rock-salt SnSe in Fm-3m, P-for-Se substitution, on 1 of 16 sublattice sites / HSE06 hybrid DFT / theoretical HOMO-LUMO gap: 0.000 eV
La2Cu2O2SeS in P4mm / r2SCAN meta-GGA / m_e* (DOS): 0.88 m₀ / CB effective density of states at room temperature: 2.1e+19 cm⁻³ / energy distance from the lowest conduction band to the next: 0.29 eV / m_h*: 0.99 m₀ / hole density-of-states effective mass: 2.2 m₀ / N_v at room temperature: 8.4e+19 cm⁻³
Zr5N2 in R-3m / r2SCAN meta-GGA / formation energy from the elements: -1.12 eV atom⁻¹
BaSrBr4 in R-3m / HSE06 hybrid DFT / theoretical band-gap energy: 5.54 eV
Fe2B (101) (I4/mcm)/Zn (10-10) (P6_3/mmc) junction / r²SCAN+rVV10 / work per unit area to separate the interface into two free surfaces: 2.73 J/m2 / shortest nearest-neighbor distance across the interface: 2.21 Å / work function of Fe2B minus that of Zn: -0.08 eV
CH3Cl3Sn in Pnma / r²SCAN+rVV10 / theoretical density: 2.61 g/cm^3
SrAs2O6 in P-31m, N on O's site / r²SCAN with HSE06 band edges / (+/0) defect level above the top of the valence band: 1.29 eV / (+/0) defect level below the bottom of the conduction band: 4.30 eV / (0/−) defect level above the top of the valence band: 3.12 eV / (0/−) defect level below the bottom of the conduction band: 2.48 eV
BaCoSiO4 in P6_3 / HSE06 hybrid DFT / theoretical band-gap energy: 4.44 eV
Sc3Ir4P4 in Immm / r2SCAN meta-GGA / CIELAB lightness: 72 / a* value: -2 / CIELAB b*: -4 / CIELAB chroma C*: 4
ZrNb2Co9 in R-3m / r2SCAN meta-GGA / formation energy from the elements: -0.07 eV atom⁻¹
Nb8Sn3AuC4 in Imm2, at 1.5 GPa / r²SCAN+SOC / volume: 15.5 A^3/atom
Lu2Si2O7 in P21/c, (010) surface, ending in O over O and Lu, from the bulk band edges / r2SCAN meta-GGA / surface EA: 2.10 eV
TiNiSn (110) (F-43m)/BaMg2Sb2 (0001) (P-3m1) junction / r²SCAN+rVV10 / work per unit area to separate the interface into two free surfaces: 1.57 J/m2 / shortest nearest-neighbor distance across the interface: 2.44 Å / interfacial dipole: 1.02 eV
layered perovskite Ca3Ti2O7 / r2SCAN meta-GGA / wavenumber of the highest-lying longitudinal polar phonon: 792 1/cm
δ-AlO(OH) in Pmn2_1, for T = 600 K / r2SCAN meta-GGA / 50% thermal conductivity accumulation frequency at 100 nm grain size: 239 1/cm / 90% thermal conductivity accumulation frequency at 100 nm grain size: 479 1/cm
Mo0.5W0.5Se2 on WSSe / r²SCAN+rVV10 with HSE06 band edges (remark: this method failed a lab check: barrier for holes) / band offset VBM(WSSe) − VBM(Mo0.5W0.5Se2): 0.194 eV
B2NP in P3m1, at p = 4 GPa / DFT (PBEsol) / softest optical mode frequency at q = 0 (negative if unstable): 264.3 1/cm
Al2SbAs in I-42d, As self-interstitial, in the growth environment that most promotes this defect / r²SCAN+rVV10 with HSE06 band edges / formation energy E_f of the defect with charge +2 for a Fermi level at the top of the valence band: 2.77 eV / formation energy E_f of the defect with charge +1 for a Fermi level at the top of the valence band: 2.89 eV / formation energy E_f of the defect with charge 0 for a Fermi level at the top of the valence band: 3.57 eV / formation energy E_f of the defect with charge -1 for a Fermi level at the top of the valence band: 4.40 eV
K2Ag2GeSe4 in Fddd / r²SCAN+rVV10 / ratio of bulk modulus to shear modulus: 2.41 / compressional wave velocity: 3.02 km s⁻¹ / transverse sound velocity: 1.56 km s⁻¹ / average sound velocity: 1.75 km s⁻¹ / Debye temperature: 173 K / lower limit of lattice thermal conductivity: 0.38 W/mK
zinc-blende InP in F-43m, Zn on In's site next to Zn on In's site / HSE06 hybrid DFT (remark: the host may rearrange around Zn_In–Zn_In(0)) / total spin moment for q = 0: 0 μB
LiRuF6 in R-3 / HSE06 hybrid DFT / theoretical band-gap energy: 3.63 eV
ZrPtCuIn in P4_2/mmc / r2SCAN meta-GGA / volume: 17.4 A^3/atom
K2Mo3O10 in C2/c / DFT (PBE) / formation energy from the elements: -2.08 eV atom⁻¹
Fr4BrCl3 in Cmmm / r²SCAN+rVV10 / m_e* (DOS): 0.35 m₀ / CB effective density of states at room temperature: 5.3e+18 cm⁻³ / energy distance from the lowest conduction band to the next: 0.82 eV / m_h*: 2.7 m₀ / hole density-of-states effective mass: 8.9 m₀ / N_v at room temperature: 6.6e+20 cm⁻³
C15H15AsMoO3Si in P-1 / r²SCAN+rVV10 / formation energy relative to the convex hull: 317 meV atom⁻¹ / E_coh: 4.98 eV atom⁻¹ / theoretical density: 1.90 g/cm^3
orthorhombic Sm2TiO5 / r2SCAN meta-GGA / average on-site force constant of Sm: 216 N/m / average on-site force constant of Ti: 475 N/m / average on-site force constant of O: 192 N/m
tetragonal SrSnO3 in I4/mcm, Sr-on-Sn antisite defect, in the growth environment that most promotes this defect / r²SCAN with HSE06 band edges (remark: further charges may be stable) / formation energy with the Fermi level at midgap: 3.70 eV
chalcopyrite AgInS2 in I-42d, S on In's site / HSE06 hybrid DFT / ZPL energy for hole capture by the -1 charge state: 0.83 eV / d_FC (hole capture, initial charge state -1): 0.28 eV / avg. phonon energy (h⁺ capture at q = -1): 21 meV / lower bound on the Huang–Rhys factor S for hole capture in charge state -1: 13.5 / classical activation energy for non-radiative capture of a hole by the defect with charge -1: 0.27 eV / PL peak position for radiative hole capture by the -1 charge state: 0.55 eV
BeAl2SiN4 in Pc / r²SCAN+rVV10 / theoretical density: 3.28 g/cm^3 / formation energy with respect to competing phases: 20 meV atom⁻¹ / E_coh: 5.97 eV atom⁻¹
MnPaPu2O8 in Cmm2 / r²SCAN+U / volume: 14.6 A^3/atom
Sr5CaSb4 in C2/m / r²SCAN and r²SCAN+rVV10 (remark: has imaginary modes) / high-frequency dielectric constant: 8.64 / refractive index (RI): 2.94 / birefringence Δn: 0.299 / optical reflectivity at photon energies below E_g: 0.242 / clamped-ion polarisability: 64.8 Å³ per formula unit / wavenumber of the highest-lying longitudinal polar phonon: 179 1/cm
CdAlPd2 in Fm-3m / HSE06 hybrid DFT / volume: 15.7 A^3/atom